Calculated properties

* ordered Hf0.5Zr0.5O2 (P21/c): an independent-particle absorption spectrum (r²SCAN, shifted to HSE06's gap) birefringence Δn at 589 nm 0.116, refractive index n (λ = 589 nm) 2.08, computed absorption onset offset E_onset − E_g 0.59 eV
* rubidium tetrabromopalladate(II) (P4/mmm): an independent-particle absorption spectrum (r²SCAN+rVV10, shifted to HSE06's gap) birefringence Δn at 589 nm 0.297, refractive index n (λ = 589 nm) 1.86, computed absorption onset offset E_onset − E_g 0.92 eV
* Al2O5Sr3Te (P213): an independent-particle absorption spectrum (r²SCAN, shifted to HSE06's gap) birefringence Δn at 589 nm 0.000, refractive index n (λ = 589 nm) 1.93, computed absorption onset offset E_onset − E_g 0.12 eV
* IRaTe (P21/c): an independent-particle absorption spectrum (r²SCAN+rVV10, shifted to HSE06's gap) birefringence Δn at 589 nm 1.882, refractive index n (λ = 589 nm) 3.47, computed absorption onset offset E_onset − E_g 0.42 eV